Calculations on DySBr in Pmmn with r2SCAN+rVV10 with independent particles and HSE06's gap, at 589 nm (remark: 4f levels left out) yield a birefringence at 589 nm, if that lies below the direct gap of 0.153 and a refractive index at 589 nm, if that lies below the direct gap of 2.21.